Within r2SCAN+rVV10, Rb3Np2PuS6 [C2/m] is found to have an energy above the convex hull of 0.0 meV/atom, a cohesive energy of 4.81 eV per atom, a crystallographic density Dx of 5.67 g cm⁻³ and a ΔHf (incl. SOC) of -1.898 eV per atom.

Within HSE06 + spin-orbit coupling, holes in BaMgF4 [Cmc21] (remark: The holes are so heavy that they may hop rather than move in bands, which the calculation assumes) is found to have a peak τ-scaled power factor σS²/τ at room temperature of 15 ×10¹⁰ W/(m K² s), a peak τ-scaled power factor σS²/τ at 600 K of 16 ×10¹⁰ W/(m K² s) and a peak τ-scaled power factor σS²/τ at 900 K of 15 ×10¹⁰ W/(m K² s).